Calculated properties

- Ti2RhPtIn2 in P-6m2, No. 187: DFT-LDA unit cell volume (6 atoms) 97.09 Å³, volume per atom 16.18 Å³
- BaAg2SnS4 in I222, No. 23: MS2 volume of the unit cell 405.8 Å³, number of formula units Z 2
- LuAsO3 in R3m, No. 160: DFT-LDA conventional cell volume (hexagonal axes, 15 atoms) 235.1 Å³
- CaLaNiCu in Amm2, No. 38: DFT (r2SCAN) unit-cell volume 185.9 Å³, number of atoms in the cell 8
- CoCrO3 in R-3, No. 148: MACE-MPA-0 (machine-learned potential) cell volume (hexagonal axes) 293.3 Å³, number of atoms in the cell 30
- CuInSnS4 thiospinel in Imma, No. 74: MACE-MPA-0 (machine-learned potential) conventional cell volume 595.1 Å³, number of formula units Z 4
- NiCu7 in C2/m: GFN1-xTB (tight binding) unit cell volume 218.4 Å³, number of formula units Z 2
- Gd2S3-type scandium sesquioxide: SevenNet-0 (machine-learned potential) unit-cell volume 209.8 Å³, number of atoms in the cell 20
- ordered Cs0.5Rb0.5H2P in Pm, No. 6: MACE-MPA-0+D3(BJ) (machine-learned potential) (remark: doubtful: it relaxed to a cell whose proportions differ from the given one's by over 8%) unit-cell volume 175.8 Å³, number of atoms in the cell 8, volume per atom 21.98 Å³
- La3Mg in P4/mmm, No. 123: DFT (r2SCAN) volume of the unit cell (4 atoms) 137.3 Å³
- delafossite AgRhO2 in R-3m: MACE-MPA-0 (machine-learned potential) conventional cell volume (hexagonal axes, Z = 3) 158.6 Å³, volume per atom 13.22 Å³
- Sr2TiRh4As3 in P-4m2, No. 115: DFT (r2SCAN) cell volume (10 atoms) 185.6 Å³, volume per atom 18.56 Å³
- La4PtO8 in Cmmm, No. 65: r²SCAN+rVV10 volume of the conventional unit cell (Z = 2) 372.1 Å³
- Pb2ZrTiO6 in Cm: BLYP conventional cell volume 297.7 Å³, number of atoms in the cell 20, volume per atom 14.89 Å³
- HfMnSb2 in P-3m1, No. 164: DFT (r2SCAN) unit cell volume (Z = 1) 93.72 Å³
- ThB2C in R-3m, No. 166: r²SCAN+rVV10 unit cell volume (hexagonal axes) 443.9 Å³, number of formula units Z 9